Computed values

Compound; Space group; Case; Functional; Remark; Theoretical energy gap [eV]
Nb₃Co₄Cu; No. 139; with the lattice vectors of Nb₃Ru₄Cu; r²SCAN; -; 0.00
Ni10SnSb; C2/m; -; optB86b-vdW; -; 0.00
A-site-ordered perovskite SmCu₃Mn₄O₁₂; -; -; HSE06; 4f levels left out; 0.00
Y₂Au₄In₃; No. 164; -; HSE06; -; 0.00
CaMn₂Cl₆; No. 12; -; HSE06; -; 4.91
Sr₃Ga₂As₄; No. 15; -; HSE06; -; 1.36
C7H10Cl3NO4; P31; -; r2SCAN+rVV10; -; 4.40
Zn2BeO3; Cmc21; -; G0W0 with spin-orbit coupling; -; 4.67
CaLa₃Rh₄O₁₂; No. 6; -; HSE06; -; 0.00
C2H4P4; Cc; -; DD-r2SCANH; -; 4.12
CoMn2O4; I41/amd; -; r2SCAN+U+rVV10; -; 1.33
double perovskite LiLa₂NbO₆; -; -1% equibiaxial strain in (001); r²SCAN; -; 3.99